When Cl₁₂Mn₅Ni (C2/m) is calculated with r2SCAN+U+rVV10, the magnetisation is 0.38 T.